| Compound | Symmetry | System | Functional | Remark | Result |
|---|---|---|---|---|---|
| BaZrPd2Sb2 | P-3m1 | - | PBEsol+DMFT | - | largest lasting moment of a d shell in the paramagnet 0.000 μB; largest instantaneous moment of a d shell 0.691 μB; mass enhancement of the quasiparticles 1.007 |
| VCuAu2 | I-4m2 | - | PBEsol+DMFT | not the ground state | largest lasting moment of a d shell in the paramagnet 2.916 μB; largest instantaneous moment of a d shell 3.196 μB |
| Co2Pd2Ni3 | Imm2 | - | PBEsol+DMFT | - | largest lasting moment of a d shell in the paramagnet 1.666 μB; largest instantaneous moment of a d shell 1.898 μB |
| tetragonal CaCo2Ge2 | I4/mmm | lattice fixed to that of CaCo2Sn2 | PBEsol+DMFT | - | largest lasting moment of a d shell in the paramagnet 0.343 μB; largest instantaneous moment of a d shell 1.437 μB |